Simulation summary

formula	space group	case	functional	result
Sc2IrGa3	P63/mmc	-	r²SCAN	main component Vzz of the EFG tensor at Sc 0.82 ×10²¹ V/m²; scandium electric field gradient (EFG) asymmetry parameter 0.00; Sc quadrupolar coupling constant CQ (absolute value) 4.37 MHz; highest-frequency Sc NQR line 0.936 MHz; main component Vzz of the EFG tensor at Ga -6.75 ×10²¹ V/m²; gallium electric field gradient (EFG) asymmetry parameter 0.14
Ga2GeSe	I-42d	n-type carriers	r2SCAN with spin–orbit coupling	maximum S²σ/τ at room temperature 9.0 ×10¹⁰ W/(m K² s); maximum S²σ/τ at 600 K 29 ×10¹⁰ W/(m K² s); maximum S²σ/τ at 900 K 57 ×10¹⁰ W/(m K² s)